{"formula": "Fe4AlGe", "sg": "F-43m", "xc": "r2SCAN", "formation energy [eV per atom]": 0.11}
{"formula": "Rb2NaHgF6", "sg": "I4/m", "xc": "r2SCAN", "mean electron effective mass [electron masses]": 3.40}
{"formula": "Ca3NiPd", "sg": "P2_1/m", "xc": "r2SCAN", "quadrupole coupling size (Pd) [MHz]": 40.8, "highest NQR line (Pd) [MHz]": 11.9}
{"formula": "ScPd", "sg": "Cmcm", "xc": "r2SCAN", "states at the Fermi level per eV per atom of its element (Sc 3d)": 0.82, "states at the Fermi level per eV per atom of its element (Pd 4d)": 0.11}
{"formula": "CoIn3", "sg": "P4_2/mnm", "xc": "r2SCAN", "plasma energy [eV]": 2.3, "root mean square Fermi speed [×10⁶ m/s]": 0.43, "coupling weighted logarithmic mean phonon energy [meV]": 11, "coupling weighted root mean square phonon energy [meV]": 14, "lambda times mean square phonon energy [meV²]": 39, "phonon energy below which half of lambda lies [meV]": 11}
{"formula": "CrSbTe", "sg": "P213", "xc": "r2SCAN", "field gradient Vzz (Cr) [×10²¹ V/m²]": -0.45, "field gradient's asymmetry (Cr)": 0.00, "quadrupole coupling size (Cr) [MHz]": 1.62, "highest NQR line (Cr) [MHz]": 0.812, "field gradient Vzz (Sb) [×10²¹ V/m²]": 47.1, "field gradient's asymmetry (Sb)": 0.00}
{"formula": "In4SiO8", "sg": "C2/m", "xc": "PBEsol", "remark": "doubtful", "hole mass (harmonic mean over directions) [m_e]": 3.611}
{"formula": "Ag9AlS6", "sg": "P1", "xc": "r2SCAN", "energy above hull [meV/atom]": 1, "cohesive energy [eV/atom]": 3.27, "density [g/cm³]": 6.28}
{"formula": "InGa3O6", "sg": "P-1", "xc": "r2SCAN", "rms displacement along one axis at 298 K (In) [Å]": 0.066, "rms displacement along one axis at 298 K (Ga) [Å]": 0.066, "rms displacement along one axis at 298 K (O) [Å]": 0.076}
{"formula": "TaN(11-20) [P-6m2]/Mo2C(010)", "xc": "r2SCAN+rVV10", "work of separation [J/m²]": 4.84, "shortest distance across [Å]": 2.06, "contact potential [eV]": 0.45}
{"formula": "Ti5Pt6Cu", "sg": "Immm", "xc": "r2SCAN", "net magnetic moment [μB per atom]": 0.00}
{"formula": "Ca11Fe2N10", "sg": "Cm", "xc": "HSE06", "calculated least direct gap [eV]": 1.60}
{"formula": "Ni6GeAs", "sg": "P4/mmm", "xc": "r2SCAN", "mean Bader basin volume (Ni) [Å³]": 10.4, "mean Bader basin volume (Ge) [Å³]": 12.4, "mean Bader basin volume (As) [Å³]": 13.9}
{"formula": "Sr3Al3Ge2SbO14", "sg": "P321", "case": "V_Sr center", "xc": "r2SCAN with HSE06 band edges", "remark": "further charges may be stable", "transition level above valence band (-1/-2) [eV]": 2.16, "transition level below conduction band (-1/-2) [eV]": 3.31}
{"formula": "CoNi4Pd3", "sg": "I4/mmm", "xc": "r2SCAN", "plasma frequency [eV]": 5.53, "rms Fermi velocity [×10⁵ m/s]": 3.75, "resistivity times mean free path [×10⁻¹⁶ Ω m²]": 7.99, "lowest plasma frequency [eV]": 5.31, "highest plasma frequency [eV]": 5.64, "resistivity times mean free path along best axis [×10⁻¹⁶ Ω m²]": 7.42}
{"formula": "BeBr2", "sg": "Ibam", "experiment": "formation enthalpy = -353.5 kJ/mol (298.15 K)", "xc": "PET-MAD (a learned potential that was trained on r2SCAN), at its own relaxed structure and not DFT's", "formation energy [eV per atom]": -1.16}
{"formula": "Mg3RhZn8", "sg": "R3m", "xc": "r2SCAN", "mean Bader basin volume (Mg) [Å³]": 6.2, "mean Bader basin volume (Rh) [Å³]": 22.5, "mean Bader basin volume (Zn) [Å³]": 17.4}
{"formula": "Heusler Cu2HfAl", "xc": "r2SCAN", "electron phonon coupling lambda": 0.33, "three lowest branches share of lambda [%]": 59, "superconducting temperature [K]": 0.00, "superconducting temperature anisotropic [K]": 0.00, "Sommerfeld coefficient with phonon enhancement [mJ/(K² mol of formula units)]": 3.6, "states of both spins at Fermi level [per eV per atom]": 0.29}
{"formula": "Ca4DyO(BO3)3", "sg": "Cm", "xc": "r2SCAN", "remark": "4f levels left out", "switching barrier upper bound [meV/atom]": 404, "ideal switching field upper bound [MV/cm]": 234, "non-polar reference's energy above the crystal [meV/atom]": 404}
{"formula": "Ga3VO7", "sg": "R3m", "xc": "r2SCAN", "calculated least direct gap [eV]": 3.74}
{"formula": "Ra3UO6", "sg": "P2_1/c", "xc": "r2SCAN", "mean Bader basin volume (Ra) [Å³]": 28.3, "mean Bader basin volume (U) [Å³]": 14.2, "mean Bader basin volume (O) [Å³]": 16.4}
{"formula": "CeBiNpN2", "sg": "I4mm", "xc": "r2SCAN", "resistivity times mean free path along worst axis [×10⁻¹⁶ Ω m²]": 417, "spin polarisation of current [%]": -29}
{"formula": "PtVO3", "sg": "P-1", "xc": "Boltzmann equation in r2SCAN+U", "remark": "without scattering by spins", "ratio of the best direction's lattice thermal conductivity to the worst's at 300 K by the Boltzmann equation in r2SCAN+U": 2.47, "lattice thermal conductivity in its worst direction at 300 K by the Boltzmann equation in r2SCAN+U [W/(m K)]": 4.63, "mean lattice thermal conductivity at 300 K by the Boltzmann equation in r2SCAN+U [W/(m K)]": 8.61}
{"formula": "Ti4Ni4In2BiSb", "sg": "I-4", "case": "-0.5% isotropic strain within the (001) plane", "xc": "GW (G0W0@r2SCAN)", "calculated smallest direct gap [eV]": 0.772}